Simulation summary

Crystal & Space group & Functional & Remark & Result \\
\hline
Al1 Ti1 & Fd-3m, no. 227 & AM05 & - & unit-cell volume (16 atoms) 256.1 Å³ \\
Ag4 In1 Sb1 Sn2 & Pmm2, no. 25 & r2SCAN & doubtful: it relaxed to a cell whose proportions differ from the given one's by over 8% & unit-cell volume (8 atoms) 179.6 Å³ \\
As1 S2 Sc4 Se1 & P2/m, no. 10 & r2SCAN & - & unit-cell volume (8 atoms) 152.3 Å³ \\
Ta2 W1 & P-3m1, no. 164 & LDA & - & unit-cell volume 49.44 Å³; number of atoms in the cell 3; volume per atom 16.48 Å³ \\
Fe1 Pd2 & P-3m1, no. 164 & PBE & - & unit-cell volume 43.41 Å³; number of atoms in the cell 3 \\
Ag4 Cu1 In3 & P3m1, no. 156 & PBEsol & - & unit-cell volume 146.9 Å³; number of formula units Z 1 \\
Al1 In1 Li2 Se4 & I-4, no. 82 & PBE & - & unit-cell volume 407.5 Å³; number of atoms in the cell 16; volume per atom 25.47 Å³ \\
Eu1 Pt1 Te5 Ti1 & Cmc21, no. 36 & r2SCAN & - & unit-cell volume (Z = 4) 919.4 Å³ \\
Mg1 Rh2 S4 & Fd-3m, no. 227 & r²SCAN+rVV10 & - & unit-cell volume 1025 Å³; number of atoms in the cell 56 \\
Se4 Ta1 W1 & C2/m, no. 12 & PBE+D3(BJ) & - & unit-cell volume 492.8 Å³; number of atoms in the cell 24; volume per atom 20.53 Å³ \\
C10H24P2O4 & C2/m, no. 12 & rVV10 & - & unit-cell volume 743.0 Å³; number of formula units Z 2 \\
Dy4SnTe3 & I4/mmm & r²SCAN+rVV10 & - & unit-cell volume 461.6 Å³; number of atoms in the cell 16 \\